{"compound": "YCoAl3", "space_group": "Pnma", "method": "r2SCAN meta-GGA", "mean Bader charge on yttrium atoms [e]": 1.52, "mean Bader charge on cobalt atoms [e]": -3.98, "mean Bader charge on aluminum atoms [e]": 0.82}
{"compound": "HfPdZn4", "space_group": "P4/mmm", "method": "r2SCAN+SOC", "DOS near EF (about ±0.2 eV) [states/eV per atom]": 0.431}
{"compound": "ordered SnTe0.2Se0.8", "space_group": "C2/m", "system": "119Sn Mössbauer spectroscopy", "method": "r2SCAN+rVV10", "site-averaged isomer shift δIS (CaSnO3 or SnO2 reference) [mm/s]": 3.63}
{"compound": "CsEuTaS4", "space_group": "P21/m", "method": "r2SCAN+rVV10", "total magnetic moment per atom [μB/atom]": 1.00}
{"compound": "Cd2ZnSe3", "space_group": "Imm2", "system": "antisite zinc on the cadmium sublattice, growth conditions giving the lowest defect formation energy", "method": "r2SCAN+rVV10 with HSE06 band edges", "E_f(q = 0, EF = E_VBM) [eV]": 0.04}
{"compound": "junction between InAs and Al0.5Ga0.5As0.375Sb0.625 (substrate: InP(001))", "method": "HSE06 + SOC", "VBM of the first layer relative to the second layer [eV]": -0.186, "theoretical band gap Eg of the first layer [eV]": 0.319}
{"compound": "Sc2Zr", "space_group": "C2/m", "method": "r2SCAN meta-GGA", "elastic modulus c11 [GPa]": 116, "elastic modulus c12 [GPa]": 37.1, "elastic modulus c13 [GPa]": 41.8, "elastic modulus c22 [GPa]": 130, "elastic modulus c23 [GPa]": 42.3, "elastic modulus c33 [GPa]": 124}
{"compound": "C16H26Cl2N4O4Pt", "space_group": "P-1", "method": "r2SCAN+rVV10", "per-atom electron population of the occupied C(2p) states": 2.9, "carbon 2p band centre (filled states only, valence band top at zero) [eV]": -4.82, "per-atom electron population of the occupied O(2p) states": 4.5, "oxygen 2p band centre (filled states only, valence band top at zero) [eV]": -4.48, "per-atom electron population of the occupied Cl(3p) states": 5.4, "chlorine 3p band centre (filled states only, valence band top at zero) [eV]": -2.38}
{"compound": "In4AlSb3P2", "space_group": "Cm", "method": "Hartree-Fock", "remark": "doubtful: the k-mesh, or the interpolation on it, may be too coarse", "theoretical energy gap [eV]": 6.04}
{"compound": "BaSrGe", "space_group": "Pnma", "system": "conduction electrons", "method": "r2SCAN + SOC", "remark": "The undoped crystal's own electrons and holes change the coefficient by 10 μV/K or more up to 10¹⁸ per cm³ at 300 K, up to 10¹⁹ at 600 K and up to 10¹⁹ at 900 K, and the second set's often at heavier doping and lower temperature too. Those values hang on the gap, and on giving electrons and holes the same relaxation time. r2SCAN usually makes a gap too narrow. HSE06 gives these bands a gap of 0.36 eV", "thermopower S with 1e+18 carriers/cm³ at 600 K [μV K⁻¹]": -80, "thermopower S with 1e+19 carriers/cm³ at 600 K [μV K⁻¹]": -192, "thermopower S with 1e+20 carriers/cm³ at 600 K [μV K⁻¹]": -91}
{"compound": "KPbFe2Cl8", "space_group": "P1", "method": "r2SCAN+U+rVV10 shifted to the HSE06 gap", "refractive index in the long-wavelength limit": 1.88, "high-frequency dielectric constant": 3.52, "index of refraction at 589 nm": 1.95, "birefringence in the long-wavelength limit": 0.065, "birefringence Δn at 589 nm": 0.083, "threshold energy for direct absorption of 1 per micrometer [eV]": 1.93}
{"compound": "CdGa4Sb4Se", "space_group": "R3m", "method": "PET-OMAD-S (machine-learned potential)", "lowest zone-center optical phonon frequency (negative if imaginary) [cm⁻¹]": 27.70, "κl,avg (300 K) [W/mK]": 9.916, "phonon thermal conductivity κph in the plane normal to c at room temperature [W/mK]": 11.14, "average κL at room temperature (isotopically pure) [W/mK]": 10.08}
{"compound": "Mn2AlCr3S8", "space_group": "R-3m", "system": "at 300 K", "method": "r2SCAN meta-GGA", "κL,a [W/mK]": 17, "b-axis lattice thermal conductivity [W/mK]": 17, "c-axis lattice thermal conductivity [W/mK]": 15}
{"compound": "PdPt3Se8", "space_group": "R-3m", "system": "electrons", "method": "r2SCAN + SOC", "remark": "The undoped crystal's own electrons and holes change the coefficient by 10 μV/K or more up to 10²⁰ per cm³ at 300 K, up to 10²⁰ at 600 K and up to 10²⁰ at 900 K, and the second set's often at heavier doping and lower temperature too. Those values hang on the overlap, and on giving electrons and holes the same relaxation time. r2SCAN can close a real gap. HSE06 gives these bands a gap of 0.06 eV", "thermopower S with 1e+18 carriers/cm³ at 600 K [μV K⁻¹]": -33, "thermopower S with 1e+19 carriers/cm³ at 600 K [μV K⁻¹]": -36, "thermopower S with 1e+20 carriers/cm³ at 600 K [μV K⁻¹]": -62, "thermopower S with 1e+21 carriers/cm³ at 600 K [μV K⁻¹]": -55}
{"compound": "BaSr2LaRh", "space_group": "P4/mmm", "method": "r2SCAN meta-GGA", "principal EFG component Vzz at the Sr site [×10²¹ V/m²]": -9.12, "Sr-site field-gradient asymmetry parameter": 0.15, "Sr quadrupolar coupling constant CQ (absolute value) [MHz]": 67.3, "Sr NQR frequency ν_NQR (highest line) [MHz]": 11.2, "principal EFG component Vzz at the La site [×10²¹ V/m²]": -4.01}
{"compound": "Ca4Al2Sn5", "space_group": "P2/m", "method": "r2SCAN meta-GGA", "⟨V_Bader⟩(Ca) [Å³]": 15.9, "⟨V_Bader⟩(Al) [Å³]": 20.8, "⟨V_Bader⟩(Sn) [Å³]": 40.1}
{"compound": "Si5CSn4", "space_group": "R3m", "method": "GFN1-xTB (tight binding)", "volume per atom [Å3/atom]": 22.9}
{"compound": "NiB(010) (Cmcm) on top of GeO2(100) (P42/mnm), coincidence cell 2", "method": "r2SCAN+rVV10", "d_min (film–substrate) [Å]": 2.06, "interfacial dipole energy [eV]": -0.476}
{"compound": "IrCo2Al3", "space_group": "Cmmm", "method": "r2SCAN+rVV10", "DOS near EF (about ±0.2 eV) [states/eV per atom]": 0.371}
{"compound": "CoPdNi2", "space_group": "P4/mmm", "method": "HISS", "remark": "doubtful: it relaxed to a cell whose proportions differ from the given one's by over 8%", "lowest zone-center optical phonon frequency (negative if imaginary) [cm⁻¹]": 136.6}
{"compound": "Mg6RhZn", "space_group": "I4/mmm", "method": "r2SCAN meta-GGA", "ρ × λ (worst axis) [×10⁻¹⁶ Ω m²]": 20.6}
{"compound": "K3ScF6", "space_group": "I4/m", "method": "HSE06 hybrid DFT", "theoretical direct band gap [eV]": 8.691}
{"compound": "Rb2UI2Cl4", "space_group": "I4/mmm", "method": "r2SCAN+U", "n-type DOS effective mass [m₀]": 19, "300 K effective density of conduction-band states NC [per cm³]": 2.1e+21, "E(next same-spin CB) − E(lowest CB) [eV]": 0.35, "separation between the spin-up and spin-down conduction band minima [eV]": 0.92, "hole effective mass mh* [m₀]": 14, "DOS effective mass m*_DOS (holes) [m₀]": 8.3}
{"compound": "Sr2Ni2In3Sn3", "space_group": "C2", "method": "GGA-PBEsol", "volume per atom [Å3/atom]": 23.8}